Calculated properties

PBE0 gives the Ca$_{\mathrm{Zr}}$–Ga$_{\mathrm{Zr}}$ pair in monoclinic zirconium(IV) oxide (remark: the host may rearrange around Ca_Zr–Ga_Zr(0); the host may rearrange around Ca_Zr(0); a level of Ca_Zr–Ga_Zr may be missing) an E$_{bind}$ (Ca$_{\mathrm{Zr}}^{0}$ + Ga$_{\mathrm{Zr}}^{0}$ -> (Ca$_{\mathrm{Zr}}$-Ga$_{\mathrm{Zr}}$)$^{0}$, energy cost of separating the pair) of 1.05 eV.
HSE06 predicts that the In$_{\mathrm{Hf}}$–Si$_{\mathrm{Hf}}$ pair in m-hafnium(IV) oxide has an E$_{bind}$ (In$_{\mathrm{Hf}}^{1-}$ + Si$_{\mathrm{Hf}}^{1+}$ -> (In$_{\mathrm{Hf}}$-Si$_{\mathrm{Hf}}$)$^{0}$, energy cost of separating the pair) of 0.77 eV and an E$_{bind}$ (In$_{\mathrm{Hf}}^{1-}$ + Si$_{\mathrm{Hf}}^{0}$ -> (In$_{\mathrm{Hf}}$-Si$_{\mathrm{Hf}}$)$^{1-}$, energy cost of separating the pair) of 0.35 eV.
HSE06 gives the P$_{\mathrm{Si}}$–O$_{\mathrm{i}}$ pair in β-trisilicon tetranitride an E$_{bind}$ (E$_{F}$ at the VBM, energy cost of separating the pair) of -0.13 eV and an E$_{bind}$ (neutral defects, energy cost of separating the pair) of 3.32 eV.
r²SCAN predicts that the C$_{\mathrm{N}}$–Sn$_{\mathrm{Ga}}$ pair in wurtzite gallium mononitride has an E$_{bind}$ (C$_{\mathrm{N}}^{0}$ + Sn$_{\mathrm{Ga}}^{1+}$ -> (C$_{\mathrm{N}}$-Sn$_{\mathrm{Ga}}$)$^{1+}$, energy cost of separating the pair) of 0.31 eV and an E$_{bind}$ (C$_{\mathrm{N}}^{1-}$ + Sn$_{\mathrm{Ga}}^{1+}$ -> (C$_{\mathrm{N}}$-Sn$_{\mathrm{Ga}}$)$^{0}$, energy cost of separating the pair) of 0.83 eV.
HSE06 gives Mg on Ga's site next to a vacancy of O in β-Ga2O3 (C2/m) an E$_{bind}$ (Fermi level at the host's own trapped hole's level, energy cost of separating the pair) of 0.08 eV, an E$_{bind}$ (E$_{F}$ at midgap, energy cost of separating the pair) of 0.79 eV, an E$_{bind}$ (E$_{F}$ at the CBM, energy cost of separating the pair) of 0.27 eV and an E$_{bind}$ (neutral defects, energy cost of separating the pair) of 2.06 eV.
HSE06 gives C on O's site next to C on O's site in alpha-Al2O3 (R-3c) (remark: C_O–C_O(+8) may not be converged; the host may rearrange around C_O–C_O(+8); C_O(+4) may not be converged; a level of C_O–C_O may be missing) an E$_{bind}$ (C$_{\mathrm{O}}^{4+}$ + C$_{\mathrm{O}}^{4+}$ -> (C$_{\mathrm{O}}$-C$_{\mathrm{O}}$)$^{8+}$, energy cost of separating the pair) of -2.13 eV.
HSE06 predicts that the Al$_{\mathrm{Hf}}$–Sc$_{\mathrm{Hf}}$ pair in hafnium zirconate (Pc) (alloy with ordered site occupancy) has an E$_{bind}$ (Al$_{\mathrm{Hf}}^{1-}$ + Sc$_{\mathrm{Hf}}^{1-}$ -> (Al$_{\mathrm{Hf}}$-Sc$_{\mathrm{Hf}}$)$^{2-}$, energy cost of separating the pair) of -0.08 eV.
HSE06 predicts that the S$_{\mathrm{O}}$–K$_{\mathrm{i}}$ pair in α-quartz silicon(IV) oxide (P3$_{2}$21) (remark: S_O–K_i(+2) is lower with its parts further apart; S_O(+2) may not be converged; the host may rearrange around S_O(+2)) has an E$_{bind}$ (E$_{F}$ at the VBM, energy cost of separating the pair) of -1.04 eV.
r²SCAN gives Mg on In's site next to Mg on In's site in bixbyite In2O3 (Ia-3) an E$_{bind}$ (Mg$_{\mathrm{In}}^{0}$ + Mg$_{\mathrm{In}}^{0}$ -> (Mg$_{\mathrm{In}}$-Mg$_{\mathrm{In}}$)$^{0}$, energy cost of separating the pair) of 0.82 eV and an E$_{bind}$ (Mg$_{\mathrm{In}}^{1-}$ + Mg$_{\mathrm{In}}^{1-}$ -> (Mg$_{\mathrm{In}}$-Mg$_{\mathrm{In}}$)$^{2-}$, energy cost of separating the pair) of -0.45 eV.